{"formula": "Ga6Ba4O12S", "sg": "I-43m, cubic", "xc": "r²SCAN", "static dielectric constant": 10.7}
{"formula": "AlReV2", "sg": "P4_2/mmc, tetragonal", "xc": "PET-OMat-S (machine-learned potential)", "remark": "without LO-TO splitting", "highest-frequency Γ mode without LO–TO splitting [cm⁻¹]": 384}
{"formula": "HgP2", "sg": "P4_32_12, tetragonal", "case": "interstitial H", "xc": "r2SCAN with HSE06 band edges", "trap level Et − Ev (+/-) [eV]": 1.18, "trap depth Ec − Et (+/-) [eV]": 0.63}
{"formula": "trigonal HfS2(0001) on top of rhombohedral TlSbTe2(11-20)", "xc": "r2SCAN+rVV10", "ideal work of separation [J m⁻²]": 0.293, "minimum distance across the interface d_min [angstrom]": 3.13, "interface dipole potential [eV]": 0.772}